NSF (space group Cm, No. 8)
functional: r2SCAN+D4
cell volume V (Z = 10): 594.0 Å³

yttrium scandium boride YScB$_4$ (space group P6/mmm, No. 191)
functional: hybrid DFT (HSE06)
cell volume V: 65.72 Å³
number of atoms in the cell: 6
volume per atom: 10.95 Å³

cesium cadmium scandium selenide CsCdScSe$_3$ (space group P2$_1$/m, No. 11)
functional: r2SCAN+rVV10
cell volume V (Z = 2): 360.0 Å³
volume per atom: 30.00 Å³

Sr$_2$Cu$_2$Ag intermetallic (space group Immm, No. 71)
functional: DFT (r2SCAN)
cell volume V (Z = 2): 239.6 Å³
volume per atom: 23.96 Å³